Calculated properties

trigonal NbMo2Se4Te2 (P3m1, No. 156); DFT (LDA); net magnetic moment μ 0.00 Bohr magnetons per atom